With r2SCAN+U, we obtain for a random mixed crystal of GdV0.375Ga0.625O3 in Pnma, #62 a mixing energy of 1.7 meV/atom, an interaction parameter of 0.036 eV per shared site, a net spin moment of 1.25 μB/atom, a density of 7.85 g/cm³ and a volume above Vegard's law of 0.0 %.
Calculations on a random mixed crystal of CdSeS (62.9% S) in F-43m, #216 with r2SCAN+rVV10 yield a mixing energy of 3.5 meV/atom, an interaction parameter of 0.030 eV per shared site, a density of 5.13 g/cm³ and a volume above Vegard's law of -0.1 %.
With r2SCAN, we obtain for a random alloy of Zr2.5Y2.5Si3 in P63/mcm a mixing energy of 82.1 meV/atom, an interaction parameter of 0.525 eV per shared site, a density of 5.11 g/cm³ and a volume above Vegard's law of -0.9 %.
Calculations on a random alloy of Sr3Fe3Nb0.8Sb0.2Si2O14 in P321 with r2SCAN+U yield a mixing energy of -0.1 meV/atom, an interaction parameter of -0.014 eV per shared site, a net spin moment of 0.22 μB/atom, a density of 4.35 g/cm³ and a volume above Vegard's law of 0.0 %.
With r2SCAN, we obtain for a random alloy of Y0.75In0.25TaO4 in P2/c a mixing energy of 15.6 meV/atom, an interaction parameter of 0.499 eV per shared site, a density of 7.60 g/cm³ and a volume above Vegard's law of 1.3 %.
With r2SCAN+U, we obtain for a random mixed crystal of Zn(V0.25Al0.75)2O4 in I41/amd, #141 a mixing energy of 11.8 meV/atom, an interaction parameter of 0.220 eV per shared site, a density of 4.76 g/cm³ and a volume above Vegard's law of 0.3 %.
Calculations on a random mixed crystal of WMoB (75% W) in I41/amd, #141 with r2SCAN yield a mixing energy of -5.0 meV/atom, an interaction parameter of -0.054 eV per shared site, a density of 13.89 g/cm³ and a volume above Vegard's law of 0.0 %.